DFT results

Formula & Symmetry & System & Theory & Result \\
\hline
PtRuNi$_2$Al$_4$ & Amm2, #38 & - & DFT (PBEsol) & formation energy from the elements -0.8 eV/atom \\
Ti$_2$Ag & I4/mmm, #139 & T/K = 600 & DFT (r2SCAN) & cubic anharmonicity of the forces at classical thermal amplitudes as a percentage of the harmonic term 19; percent of heat-carrying phonon scattering due to four-phonon processes 14; off-diagonal contribution to lattice thermal conductivity in percent 3 \\
CoAl(110) in contact with Al$_2$O$_3$(11$\bar{2}$0) (corundum type) & - & - & r²SCAN+rVV10 with HSE06 band edges & n-type barrier height 3.41 eV \\
PaV(PO4)2 & P-3m1 & - & r²SCAN+U & formation energy from the elements -2.8 eV/atom \\
CrVO$_2$Cl$_2$ & Pmm2, #25 & - & hybrid DFT (HSE06) & theoretical E$_g$ 3.0 eV \\
gadolinium metaborate & C2/c, #15 & T/K = 300 & DFT (r2SCAN) & frequency ω at which the normalized cumulative κ$_L$ of 100 nm grains reaches 50% 125 1/cm; frequency ω at which the normalized cumulative κ$_L$ of 100 nm grains reaches 90% 669 1/cm \\
GdTa$_3$O$_9$ & C2/m, #12 & neutral tantalum vacancy defect, 8j, frac. coords. 0.03 0.25 0.26, μ_Ta at the Ta-rich limit & DFT (r2SCAN) & energy of formation with atoms fixed at their unrelaxed positions 19.52 eV; change in total magnetization 3 μ_B \\
LaYRu$_2$Zn & Imm2, #44 & - & DFT (r2SCAN) & modulus of elasticity in shear 29.0 GPa; Young's modulus (Y) 79.4 GPa; Poisson's ratio (μ) 0.37; density 7.97 g/cm^3; bulk modulus B 98.3 GPa; universal anisotropy index A^U 0.78 \\